DFT results

r2SCAN+rVV10 gives Ga1 S6 Y3 [Cmc2_1, orthorhombic] a cell volume V of 905.2 Å³ and a number of atoms in the cell of 40.
r2SCAN+D3(BJ) gives Ag1 Ba1 Cu1 Sb2 [P4/nmm, tetragonal] a cell volume V of 246.5 Å³ and a number of atoms in the cell of 10.
r²SCAN predicts that A15 Nb3Pb has a cell volume V of 153.3 Å³ and a number of atoms in the cell of 8.
MACE-MPA-0 (machine-learned potential) predicts that TaVNi2Al2 [P-4m2] has a cell volume V of 92.30 Å³ and a number of atoms in the cell of 6.
MACE-MPA-0 (machine-learned potential) gives L12 ScGa3 [Pm-3m] a cell volume V (4 atoms) of 70.25 Å³.
r²SCAN predicts that ZrSe2 [Fd-3m] has a cell volume V (48 atoms) of 1279 Å³ and a volume per atom of 26.65 Å³.
PET-OMat-S (machine-learned potential) predicts that InAgB2C2 [P-3m1] has a cell volume V (6 atoms) of 68.24 Å³.
HSE06 predicts that F2 Ga2 O4 Sn1 [Pnma, orthorhombic] has a cell volume V of 438.5 Å³ and a number of formula units Z of 4.
r2SCAN+rVV10 predicts that C18H24Br4I2S8 [C2/m, monoclinic] has a cell volume V (112 atoms) of 1537 Å³.
LDA gives Ir1 Sn2 [Fm-3m, cubic] a cell volume V (Z = 4) of 253.0 Å³ and a volume per atom of 21.09 Å³.
PBEsol predicts that Sc2AsSb [R-3m] has a cell volume V (hexagonal axes) of 264.9 Å³ and a number of atoms in the cell of 12.
PET-OMat-S (machine-learned potential) predicts that NaCl-type lanthanum monoarsenide has a cell volume V (Z = 4) of 237.8 Å³ and a volume per atom of 29.72 Å³.
HSE06 gives Cu4 Rh1 Ti1 [F-43m, cubic] a cell volume V (24 atoms) of 304.5 Å³ and a volume per atom of 12.69 Å³.
PBEsol predicts that Pd3PtS8 [C2/m] has a cell volume V (24 atoms) of 412.3 Å³.
r²SCAN gives Au5 Ge2 Li5 [R-3m, rhombohedral] a cell volume V (hexagonal axes, Z = 3) of 595.4 Å³ and a volume per atom of 16.54 Å³.
r²SCAN predicts that O4 Zn5 [Cm, monoclinic] has a cell volume V (Z = 16) of 1768 Å³.
PET-MAD-S 1.6 (machine-learned potential) predicts that Be1 Hg2 S1 Te2 [I-4m2, tetragonal] has a cell volume V (Z = 2) of 332.6 Å³ and a volume per atom of 27.72 Å³.
PBE+U gives Ba3 O9 Ti1 V2 [P-3m1, trigonal] a cell volume V of 402.0 Å³ and a number of formula units Z of 2.
PBE gives Hf3Ti2N5 [Immm] a cell volume V of 219.6 Å³ and a number of formula units Z of 2.
PBE gives ε-Ti2N [P42/mnm] a cell volume V (Z = 2) of 74.46 Å³ and a volume per atom of 12.41 Å³.
PBEsol predicts that Cu1 In2 Pd3 [P3m1, trigonal] has a cell volume V (Z = 1) of 98.36 Å³.
SevenNet-0 (machine-learned potential) predicts that Al1 Ga1 In2 Sb4 [Cm, monoclinic] has a cell volume V of 532.4 Å³, a number of formula units Z of 2 and a volume per atom of 33.28 Å³.
MACE-MPA-0 (machine-learned potential) predicts that TiO2 (titanium(IV) oxide) [P6_222, hexagonal] has a cell volume V (Z = 3) of 182.1 Å³ and a volume per atom of 20.23 Å³.
r²SCAN predicts that Cr1 F6 Na1 V1 [R3, rhombohedral] has a cell volume V (hexagonal axes, Z = 3) of 344.2 Å³.